Calculated properties

LaSO (Cmce) | GGA-PBEsol | unit cell volume (24 atoms) 453.0 Å³
TlAt (Fm-3m) | HSE | unit cell volume (8 atoms) 374.8 Å³ | volume per atom 46.85 Å³
Ag6Mo10O33 (P-1) | revPBE (remark: it relaxed far from the starting structure) | unit cell volume (Z = 1) 999.6 Å³
Br4I2MgTh (C2/m) | HSE06+D3(BJ) | unit cell volume 567.4 Å³ | number of atoms in the cell 16
Ba2Zn3I (R-3m) | r2SCAN+rVV10 | unit cell volume (hexagonal axes, 18 atoms) 594.4 Å³
Li2Mo2N4Zn (P3m1) | r²SCAN | unit cell volume (Z = 1) 85.95 Å³
Au2HgS3SiTe (Cm) | optB86b-vdW (remark: doubtful: it relaxed to a cell whose proportions differ from the given one's by over 8%) | unit cell volume (16 atoms) 386.7 Å³
Cu2Ag2In (Cm) | HSE | unit cell volume (10 atoms) 162.0 Å³
Y2Ni4Al5 (Fmmm) | r²SCAN | unit cell volume (Z = 4) 715.0 Å³ | volume per atom 16.25 Å³
BiPtS3 (P3) | r2SCAN+rVV10 | unit cell volume 1700 Å³ | number of formula units Z 15
ordered CdS0.5Te0.5 (R3m) | Stillinger-Weber (force field) | unit cell volume (hexagonal axes) 349.5 Å³ | number of atoms in the cell 12
Li2AgAs (P63/mmc) | HSE | unit cell volume (Z = 2) 136.7 Å³
Zr3Si2Ge (C2/c) | PET-OMAD-S (machine-learned potential) | unit cell volume 423.1 Å³ | number of atoms in the cell 24
TiNbH4 (P4/mmm) | PET-OMAD-S (machine-learned potential) | unit cell volume (6 atoms) 43.70 Å³
Sr2NbRuO6 (I4/m) | GGA-PBE | unit cell volume 259.6 Å³ | number of formula units Z 2
Ba4STe3 (Pmmm) | r2SCAN+rVV10 | unit cell volume 324.5 Å³ | number of formula units Z 1 | volume per atom 40.56 Å³